formula & symmetry & system & method & remark & result & lab value \\
\hline
3R delafossite YCuO$_2$ & - & - & r2SCAN & - & one-dimensional rms displacement of Y atoms at 0 K 0.038 Å; one-dimensional rms displacement of Cu atoms at 0 K 0.051 Å; one-dimensional rms displacement of O atoms at 0 K 0.055 Å & - \\
amorphous Si3N4 & - & interstitial Ru, mean over sites & HSE06 & this method missed its lab check in oxides; a learned potential made the glass & unrelaxed charge transition level from E$_{VBM}$, +1 → 0 in the +1 geometry 2.96 eV; vertical CTL (+1 → 0) depth from the CBM 1.25 eV; unrelaxed charge transition level from E$_{VBM}$, 0 → +1 in the 0 geometry 0.88 eV; vertical CTL (0 → +1) depth from the CBM 3.32 eV & - \\
IrAsTe & P2$_1$3, #198 & - & r2SCAN+rVV10 & - & crystallographic density D$_x$ 11.09 g cm⁻³; formation energy ΔE$_{cp}$ relative to the most competing phases -64 meV/atom; cohesive energy (E$_{coh}$) 4.87 eV/atom & IrAsTe (pyrite-type derivative): density 11.19 g/cm³ (298 K, X-ray density) \\
Mg5Si2O8F2 & P21/c & - & r2SCAN & - & Si 3p orbital occupancy per atom 0.9; mean energy of the filled silicon 3p states measured from the valence band edge -3.70 eV; O 2p orbital occupancy per atom 5.3; mean energy of the filled oxygen 2p states measured from the valence band edge -2.10 eV; F 2p orbital occupancy per atom 5.8; mean energy of the filled fluorine 2p states measured from the valence band edge -3.34 eV & - \\
YScSe$_3$ & C2/m, #12 & Y$_{Sc}$ center, 2d (0, 0.5, 0.5), growth limit minimizing the defect's ΔH$_f$ & r2SCAN+rVV10 with HSE06 band edges & - & defect formation energy of the 0 charge state for E$_F$ at the valence band edge -0.05 eV & - \\
LiNi$_2$Al & I4/mmm, #139 & - & r2SCAN & - & cell volume per atom 11.1 Å³ per atom & - \\
CoAl$_3$ & Cmcm, #63 & - & PBEsol & - & cell volume per atom 13.5 Å³ per atom & - \\
BaYAgTe3 & Cmcm & - & strained cells' levels (r2SCAN, without spin-orbit coupling) & - & deformation potential Ξ of the conduction band 1.5 eV & - \\
ordered Sn$_{0.25}$Si$_{0.75}$S$_2$ & P-4, #81 & - & PBEsol & - & Hill shear modulus 15.62 GPa; Hill Young's modulus E$_H$ 38.22 GPa; highest Gamma-point phonon wavenumber of the calculated cell 564.6 1/cm; SiS$_2$–SnS$_2$ mixing energy (I-42d endmembers as reference) -3.511 meV/atom; Poisson's ratio (Hill) 0.224; polycrystalline longitudinal sound velocity 3.992 km/s & - \\
Ac6NpO12 & R-3 & - & r2SCAN+U & - & heat of formation -3.66 eV/atom & - \\
ordered Ga$_{0.25}$Al$_{0.75}$N & P-43m, #215 & (110)-oriented surface, terminated by GaAlN$_2$ over Al$_2$N$_2$, from the bulk band edges & r2SCAN & - & surface EA 2.39 eV & - \\
ullmannite-type PdSbSe & - & - & PBEsol+SOC & - & SC gap 0.017 meV; superconducting London penetration depth 72 nm; coherence length 3900 nm; electronic specific heat coefficient γ including electron-phonon enhancement 4.3 mJ/(K² mol of formula units); sum of the spin-up and spin-down DOS at the Fermi energy 0.45 per eV per atom; unscreened plasma energy ħω_pl 3.2 eV & - \\